SrSn2As2 (space group #166) by r2SCAN -> unit cell volume (hexagonal axes, Z = 3) 420.5 Å³, volume per atom 28.03 Å³
AlB2-type MnB2 (space group P6/mmm) by SevenNet-l3i5 (machine-learned potential) -> unit cell volume (3 atoms) 22.48 Å³
B2O3 (boric oxide) (space group #33) by PBE -> unit cell volume 261.8 Å³, number of atoms in the cell 20, volume per atom 13.09 Å³
AgMg3Zn2 (space group #38) by PBEsol+D3(BJ) -> unit cell volume (12 atoms) 197.3 Å³
Be2PI (space group #156) by PET-OMat-S+D3(BJ) (machine-learned potential) -> unit cell volume 78.34 Å³, number of formula units Z 1
C2N2S (space group #42) by r2SCAN+D4 -> unit cell volume 400.6 Å³, number of formula units Z 4
Sr2Se3 (space group #109) by mBEEF -> unit cell volume 587.5 Å³, number of formula units Z 4, volume per atom 29.38 Å³
PbGe26Te27 (space group #225) by HSEsol -> unit cell volume (Z = 4) 5605 Å³, volume per atom 25.95 Å³
Fe4Te3SeS4 (space group #8) by r2SCAN -> unit cell volume (24 atoms) 412.1 Å³
alpha-trisilicon tetranitride (space group #159) by PBEsol -> unit cell volume 294.6 Å³, number of atoms in the cell 28
Ba2TiSnO6 (space group #123) by PBEsol -> unit cell volume (10 atoms) 133.1 Å³, volume per atom 13.31 Å³
Sr2NI (space group R-3m) by r2SCAN -> unit cell volume (hexagonal axes, 12 atoms) 324.5 Å³
Hf2Ti3Ir (space group R-3m) by PBEsol -> unit cell volume (hexagonal axes) 314.2 Å³, number of atoms in the cell 18, volume per atom 17.45 Å³
CaZr2Pd2 (space group #139) by rev-vdW-DF2 -> unit cell volume 230.0 Å³, number of formula units Z 2, volume per atom 23.00 Å³
RuCuAl4 (space group P4/mmm) by PBEsol -> unit cell volume 98.22 Å³, number of atoms in the cell 6, volume per atom 16.37 Å³
Co3Al4 (space group #12) by PBEsol -> unit cell volume 177.0 Å³, number of atoms in the cell 14
La2CoIn8 (space group P4/mmm) by r2SCAN -> unit cell volume (11 atoms) 272.1 Å³
TaZr3C4 (space group #221) by MACE-MPA-0 (machine-learned potential) -> unit cell volume 100.8 Å³, number of atoms in the cell 8
Ca2OS (space group #122) by r2SCAN -> unit cell volume 330.0 Å³, number of formula units Z 4, volume per atom 20.63 Å³
Sn2PSe (space group #166) by r2SCAN -> unit cell volume (hexagonal axes, Z = 3) 287.4 Å³
W3MoS8 (space group #187) by GFN1-xTB (tight binding) (remark: doubtful: it relaxed to a cell whose proportions differ from the given one's by over 8%) -> unit cell volume 205.7 Å³, number of formula units Z 1
Th2Pt4P3 (space group I-4m2) by r2SCAN -> unit cell volume (18 atoms) 334.8 Å³
InGaAl4Sb6 (space group #8) by HSE06 -> unit cell volume 724.3 Å³, number of formula units Z 2
Cs (caesium) (space group #229) by vdW-DF-cx -> unit cell volume (2 atoms) 219.6 Å³